DFT results

With PBE+D3(BJ), we obtain for PtNiS2 (space group R3m) a unit cell volume (hexagonal axes, 12 atoms) of 189.5 Å³.

Calculations on Cd2Pb2SeTe3 (space group Fmm2) with PET-OMAD-S (machine-learned potential) yield a unit cell volume of 1219 Å³ and a number of atoms in the cell of 32.

Calculations on Zr2NbCo2 (space group Immm) with HISS yield a unit cell volume (Z = 2) of 165.6 Å³.

With r2SCAN+SOC, we obtain for Rb2MgCdF6 (space group Fm-3m) a unit cell volume of 603.0 Å³ and a number of formula units Z of 4.

With rev-vdW-DF2, we obtain for Ge2Sb2Se5 (space group P-3m1) a unit cell volume (9 atoms) of 225.8 Å³ and a volume per atom of 25.08 Å³.

With r2SCAN+rVV10, we obtain for ordered In0.5Ga0.5Te (space group P3m1) a unit cell volume of 263.7 Å³ and a number of atoms in the cell of 8.

Calculations on CdGaAsTe (space group R3m) with DFT-LDA yield a unit cell volume (hexagonal axes) of 329.6 Å³ and a number of formula units Z of 3.

Calculations on ScGeIO6 (space group P312) with DFT (PBEsol) (remark: doubtful: the cell's symmetry or starting geometry may have kept it from a lower structure) yield a unit cell volume of 115.8 Å³, a number of atoms in the cell of 9 and a volume per atom of 12.87 Å³.

With rMS-RPBEl, we obtain for Heusler DyAg2In a unit cell volume of 341.9 Å³ and a number of atoms in the cell of 16.

Calculations on MgAuGa (space group P-62m) with r2SCAN+rVV10 yield a unit cell volume (Z = 3) of 157.0 Å³.

With r2SCAN meta-GGA, we obtain for TlAu2InS4 (space group P2/m) a unit cell volume (Z = 1) of 199.0 Å³ and a volume per atom of 24.87 Å³.

Calculations on ordered Ta0.5Nb0.5S2 (space group Pm) with r2SCAN+D4 yield a unit cell volume of 119.8 Å³ and a number of atoms in the cell of 6.

With PET-OMat-S (machine-learned potential), we obtain for AlNb2B6 (space group P6/mmm) a unit cell volume of 81.71 Å³ and a number of atoms in the cell of 9.

Calculations on MgPtRh2O6 (space group Cmmm) with r2SCAN meta-GGA yield a unit cell volume (Z = 2) of 220.6 Å³ and a volume per atom of 11.03 Å³.

Calculations on PbCdI4 (space group C2/m) with r2SCAN+rVV10 yield a unit cell volume of 472.1 Å³ and a number of formula units Z of 2.

Calculations on LiBe(CO3)F (space group Cc) with HSE06 hybrid DFT yield a unit cell volume (28 atoms) of 307.7 Å³.

With r2SCAN meta-GGA, we obtain for Ti4WCu3 (space group P4/mmm) a unit cell volume of 118.5 Å³ and a number of atoms in the cell of 8.

Calculations on LuCu2Tl (space group Fm-3m) with DFT (PBEsol) yield a unit cell volume of 273.4 Å³ and a number of atoms in the cell of 16.

With PET-OMat-S (machine-learned potential), we obtain for Fe5WSi4 (space group P4/mmm) a unit cell volume (Z = 1) of 109.9 Å³.

With PET-OMat-S (machine-learned potential), we obtain for CoPtNi2 (space group R-3m) a unit cell volume (hexagonal axes) of 147.8 Å³ and a number of formula units Z of 3.

Calculations on CdZnSe2 (space group P3m1) with Stillinger-Weber (force field) yield a unit cell volume of 100.3 Å³, a number of formula units Z of 1 and a volume per atom of 25.08 Å³.

With PET-OMat-S (machine-learned potential), we obtain for Ti2PtNi2 (space group P4/mbm) a unit cell volume of 136.6 Å³ and a number of atoms in the cell of 10.

Calculations on NiPt2Zn3 (space group P4/mmm) with r2SCAN meta-GGA yield a unit cell volume (Z = 1) of 79.80 Å³.

Calculations on AcLuTe3 (space group Cmcm) with HISS yield a unit cell volume (20 atoms) of 688.1 Å³.